Computed values

- NiBe3O (space group P-4m2): r²SCAN cell volume V 629.6 Å³, number of formula units Z 16
- AlIn2N3 (space group P6_3mc, No. 186): PET-MAD-S 1.6+D3(BJ) (machine-learned potential) cell volume V (Z = 2) 163.8 Å³
- iridium monoboride (space group P4/nmm, No. 129): AM05 cell volume V 41.98 Å³, number of atoms in the cell 4
- Al6NiTa (space group C2, No. 5): SevenNet-l3i5 (machine-learned potential) (remark: doubtful: it relaxed to a cell whose proportions differ from the given one's by over 8%) cell volume V 731.6 Å³, number of formula units Z 6
- Cl6SiZn (space group R-3, No. 148): PET-MAD-S 1.6 (machine-learned potential) cell volume V (hexagonal axes, 24 atoms) 489.3 Å³
- Ga4Ni3 (space group C2/m, No. 12): vdW-DF-C09 cell volume V (14 atoms) 199.9 Å³
- sodium tellurite (space group P2_1/c, No. 14): r²SCAN+rVV10 cell volume V 342.0 Å³, number of atoms in the cell 24
- h-Al2Ti: EAM (force field) cell volume V (Z = 4) 199.3 Å³, volume per atom 16.61 Å³
- O10P3V2 (space group P2_1/m, No. 11): r²SCAN+rVV10 cell volume V (Z = 2) 344.4 Å³
- Mo2Ta2W5 (space group Immm, No. 71): MACE-MPA-0 (machine-learned potential) cell volume V (18 atoms) 294.9 Å³
- Zr2S2SeTe (space group P3m1): rev-vdW-DF2 cell volume V (6 atoms) 150.0 Å³
- Ba2HfS2Se2 (space group I4/mmm): GGA-PBEsol cell volume V 392.2 Å³, number of formula units Z 2, volume per atom 28.01 Å³